First-principles data

- NaZn₂Cr₂O₁₀H₃ [C2/m, no. 12]: r²SCAN+rVV10 magnetization M 0.00 μB per atom
- Ba₃YInSb₄ [Pna2₁, no. 33]: r²SCAN magnetization M 0.00 μB per atom
- Fe₃MnNi₁₂ [P4/mmm, no. 123]: r²SCAN+rVV10 magnetization M 1.35 μB per atom
- Ga4GeSb2Se [I-42m]: r²SCAN+rVV10 magnetization M 0.00 μB per atom